Simulation summary

Within r2SCAN, FeCo₄Ga₅ (P4/mmm) (remark: doubtful) is found to have a magnetic moment of 0.2 Bohr magnetons per atom.